Calculated properties

| Formula | Symmetry | Theory | Remark | Result |
|---|---|---|---|---|
| U2NiCdSn2 | No. 187 | SOGGA11 | doubtful | cell volume 129.4 Å³; number of formula units Z 1; volume per atom 21.57 Å³ |
| SrAg2Zn2 | I4/mmm | HSE06 | doubtful: it relaxed to a cell whose proportions differ from the given one's by over 8% | cell volume V 224.6 Å³; number of atoms in the cell 10; volume per atom 22.46 Å³ |
| Cd6ZnSe3Te4 | R3m | HSE06 | - | unit cell volume (hexagonal axes, Z = 3) 1328 Å³ |
| BAlAsSb | R3m | PET-OMat-S (machine-learned potential) | - | conventional cell volume (hexagonal axes, 12 atoms) 253.8 Å³ |